- LiB (space group P6$_{3}$/mmc): r²SCAN unit cell volume 43.44 Å³, number of formula units Z 2
- MgVFe$_{4}$ (space group F$\bar{4}$3m): r²SCAN unit cell volume 321.6 Å³, number of formula units Z 4